First-principles data

K<sub>2</sub>Li<sub>2</sub>ZrS<sub>4</sub> (C2/m) was studied in DFT (r2SCAN), where its E<sub>form</sub> equals -1.7 eV atom⁻¹.
Within DFT-PBEsol, CsCl-type lanthanum antimonide (Pm-3m) is found to have an E<sub>form</sub> of -1.0 eV atom⁻¹. In the lab, LaSb (NaCl type, Fm-3m) shows a formation enthalpy of -70.8 kcal/mol.
Na<sub>4</sub>WO<sub>5</sub> (P2<sub>1</sub>/c) was studied in DFT (r2SCAN), where its E<sub>form</sub> equals -2.2 eV atom⁻¹.
Within hybrid DFT (HSE06), LiAg<sub>2</sub>NbSe<sub>3</sub>S (Cm) is found to have an E<sub>form</sub> of -0.8 eV atom⁻¹.